Simulation summary

PbₓIn₁₋ₓTe (x = 0.733) in Fm3̄m, no. 225, randomly mixed alloy by r²SCAN+rVV10 → volume 33.0 Å³ per atom
LaBiSbO6 in P-1 by r²SCAN+rVV10 → volume 14.3 Å³ per atom
Bi₄S₃SeTe₂ in R3m, no. 160 by rVV10 (remark: without LO-TO splitting) → highest zone-center phonon frequency 225 cm⁻¹
CaAgSiGe₂ in I4mm, no. 107 by r²SCAN → volume 20.1 Å³ per atom
CrRh3 in P63/mmc by r²SCAN + spin-orbit coupling → orbital moments (spins along c, Rh) -0.011 μB, orbital moments (spins along a, Rh) -0.006 μB
211 MAX phase Zr₂AlC by r²SCAN → elastic constant (C11) 275 GPa, elastic constant (C12) 65.5 GPa, elastic constant (C13) 66.3 GPa, elastic constant (C33) 241 GPa, elastic constant (C44) 94.2 GPa
Sr₆PdAu in R3̄, no. 148 by r²SCAN → elastic constant (C11) 29.7 GPa, elastic constant (C12) 10.1 GPa, elastic constant (C13) 11.4 GPa, elastic constant (C33) 37.4 GPa, elastic constant (C44) 9.8 GPa, elastic constant (C14) -2.2 GPa
Y2Rh3PtSi4 in P-4m2 by r²SCAN → permittivity at 633 nm (ε1) -4.0, permittivity at 633 nm (ε2) 14
SrAg₂Sn₂ in I4/mmm, no. 139 by r²SCAN, with independent particles → film's extinction coefficient k at 248 nm 2.14, film's refractive index n at 248 nm 1.29
Hf₂Ir₂Co₂InPb in P4̄m2, no. 115 by r²SCAN → density 14.20 g/cm³, mean distance to the nearest neighbour 2.761 Å, lattice constant a 4.627 Å, lattice constant c 6.452 Å, mean distance from the Pb site to its 14 nearest neighbours 3.044 Å
Hf2MoO6 in P-1, at 600 K by r²SCAN+U → frequency below which heat is carried (50%) 80 cm-1, frequency below which heat is carried (90%) 244 cm-1
YPdPtAg in Pmmm by r²SCAN → resistivity times mean free path along worst axis 33.1 ×10⁻¹⁶ Ω m²